## cubic lanthanum aluminate
r2SCAN meta-GGA results
conventional cell volume (5 atoms): 54.17 Å³

## Cs2YThS4 in P2/m
r2SCAN+rVV10 results
conventional cell volume: 234.6 Å³
number of atoms in the cell: 8

## RhPtSe2I2 in P2/m
r2SCAN+rVV10 results
conventional cell volume (12 atoms): 329.2 Å³
volume per atom: 27.43 Å³

## ZnCdMgO3 in P3m1
WC results
conventional cell volume (6 atoms): 79.23 Å³
volume per atom: 13.20 Å³

## FeNb5 in P4/mmm
HSEsol results
conventional cell volume (Z = 1): 99.72 Å³
volume per atom: 16.62 Å³

## Cu2PdSc2 in I4/mmm
DFT (PBEsol) results
conventional cell volume (10 atoms): 157.1 Å³

## BaB2HfO6 in R-3
MACE-MPA-0+D3(BJ) (machine-learned potential) results
conventional cell volume (hexagonal axes): 393.4 Å³
number of atoms in the cell: 30

## SnHf3 in I4/mmm
BEEF-vdW results
conventional cell volume (Z = 2): 176.5 Å³
volume per atom: 22.06 Å³

## ordered GaSe0.75S0.25 in C2/m
MACE-MPA-0+D3(BJ) (machine-learned potential) results
conventional cell volume (32 atoms): 772.6 Å³

## Li8TiO6 in P63cm
DFT (PBEsol) results
conventional cell volume (30 atoms): 284.2 Å³

## Tl3SbBr6 in P21/c
DFT (PBE) results
conventional cell volume: 767.6 Å³
number of formula units Z: 2

## AgLi2SO4F in P-42m
HSE03+SOC results
conventional cell volume: 108.3 Å³
number of atoms in the cell: 9
volume per atom: 12.04 Å³

## Ir3Ta2Hf3 in P63/mcm
r2SCAN meta-GGA results
conventional cell volume: 289.4 Å³
number of formula units Z: 2
volume per atom: 18.09 Å³

## InPdSr in P-62m
r2SCAN meta-GGA results
conventional cell volume (9 atoms): 223.7 Å³
volume per atom: 24.85 Å³

## BiInNi2 in Pmn21
PET-OMAD-S (machine-learned potential) results
conventional cell volume (Z = 2): 135.7 Å³

## GaNbMnC in P-6m2
DFT (PBEsol) results
conventional cell volume: 99.40 Å³
number of formula units Z: 2

## Cu2Co3Ti2 in R3m
r2SCAN meta-GGA results
conventional cell volume (hexagonal axes): 266.5 Å³
number of formula units Z: 3

## CuY8Se4S3 in R-3m
r2SCAN meta-GGA results
conventional cell volume (hexagonal axes): 1099 Å³
number of atoms in the cell: 48

## SiC2N4 in Pn-3m
r2SCAN meta-GGA results
conventional cell volume (14 atoms): 293.1 Å³
volume per atom: 20.93 Å³

## VSiF7 in P1
r2SCAN+U+rVV10 results
conventional cell volume: 968.4 Å³
number of atoms in the cell: 72

## LiCs5SbAs in R3m
PET-OMat-S (machine-learned potential) results
conventional cell volume (hexagonal axes): 1092 Å³
number of formula units Z: 3

## TlKTe2 in I4/mcm
HSE06 hybrid DFT results
conventional cell volume: 576.5 Å³
number of formula units Z: 4

## CdHg2Se3 in P3m1
DFT-LDA results
conventional cell volume (Z = 1): 163.4 Å³

## PbSrSn2O6 in P-6m2
SevenNet-l3i5 (machine-learned potential) results
conventional cell volume: 157.7 Å³
number of formula units Z: 1

## MnCaSb2 in P4/nmm
DFT (PBEsol) results
conventional cell volume: 192.3 Å³
number of formula units Z: 2

## BeZnSe2 in P-4m2
DFT (PBEsol) results
conventional cell volume (4 atoms): 78.01 Å³

## Re2La5N9 in I4/mmm
r2SCAN meta-GGA results
conventional cell volume: 472.0 Å³
number of formula units Z: 2

## Fe3Tb4B6 in C2/m
DFT (PBE) results
conventional cell volume: 357.5 Å³
number of formula units Z: 2
volume per atom: 13.75 Å³

## ThRu3C in Pm-3m
r2SCAN meta-GGA results
conventional cell volume: 74.60 Å³
number of atoms in the cell: 5

## bismuth telluride (Bi2Te3) in R3m
GFN1-xTB (tight binding) results
conventional cell volume (hexagonal axes, 15 atoms): 451.8 Å³

## Ni2Co3RuSi4 in P2/m
DFT (PBEsol) results
conventional cell volume: 118.3 Å³
number of atoms in the cell: 10

## B1 sodium iodide
r2SCAN meta-GGA results
conventional cell volume: 268.4 Å³
number of formula units Z: 4
volume per atom: 33.55 Å³